{"formula": "K2(SH)I", "sg": "P21/m", "case": "Cl on S's site", "xc": "the study of a defect in HSE06 (with r2SCAN+rVV10's lattice and size correction)", "acceptor transition level of the defect above the valence band maximum (HSE06) [eV]": 2.70, "deepest defect transition level measured from the nearer of the VBM and CBM (HSE06) [eV]": 2.00, "dopant donor ionisation energy from the conduction-band edge calculated with HSE06 [eV]": 2.00}
{"formula": "W4Mg3Se4S4Cl6", "sg": "P1", "case": "vacant Cl site", "xc": "the study of a defect in HSE06 (with r2SCAN+rVV10's lattice and size correction)", "acceptor transition level of the defect above the valence band maximum (HSE06) [eV]": 2.03, "HSE06 energy separation between the deepest anion vacancy level and the nearer band edge [eV]": 0.44, "donor ionisation energy EC − ED calculated with HSE06 [eV]": 0.44}